First-principles data

HSE06 predicts that rhombohedral MgCdS₂ (R-3m, No. 166) has a mean atomic volume of 18.9 Å³ per atom.